Computed values

V5In (Cmmm) / N12 / density of states N(E) averaged over approximately E_F ± 0.2 eV: 0.882 states/eV per atom
La2RhSi2 (C2/m) / r2SCAN / elastic modulus c11: 107 GPa / elastic modulus c12: 64.1 GPa / elastic modulus c13: 56.0 GPa / elastic modulus c22: 119 GPa / elastic modulus c23: 67.2 GPa / elastic modulus c33: 124 GPa
sinhalite (MgAlBO4) / r2SCAN / mean vibrational wavenumber of the Mg sublattice: 338 1/cm / mean vibrational wavenumber of the Al sublattice: 437 1/cm / mean vibrational wavenumber of the B sublattice: 826 1/cm / mean vibrational wavenumber of the O sublattice: 555 1/cm
cubic TiIr3(111)/orthorhombic iron diphosphide (010) / r²SCAN+rVV10 (remark: this method failed a lab check: work of separation) / ideal work of separation (W_sep): 4.33 J m-2
Sc5RuZn4 (P4/mmm), Ru-99 Moessbauer spectrometry / r2SCAN / Ru isomer shift relative to Ru metal: -0.05 mm/s / eQV_zz(Ru): 0.40 mm/s / electric field gradient (EFG) V_zz at ruthenium nuclei: 5.18 ×10²¹ V/m² / ruthenium electric field gradient (EFG) asymmetry parameter: 0.00
FeB-type zirconium monogermanide / r2SCAN / α_V/3 at 1000 K: 10.1 10⁻⁶/K / α_V/3 at 1300 K: 10.2 10⁻⁶/K
tungsten hemiboride (I4/mcm), migration of the W vacancy, path: the easiest / r²SCAN on a learned potential's paths / activation barrier for hopping: 2.86 eV
VNi6Sn (P4/mmm) / r2SCAN / mean Bader charge on vanadium atoms: 1.16 e / mean Bader charge on nickel atoms: -0.28 e / mean Bader charge on tin atoms: 0.51 e